First-principles data

Within PBE, Er7Ni2Te2 (Imm2) (remark: 4f moments left out) is found to have a net magnetic moment of 0.00 μB per formula unit.
Within PBEsol, tetragonal Na$_2$RaSiO$_4$ (I$\bar{4}$2m) is found to have a net magnetic moment of 0.00 μB per formula unit.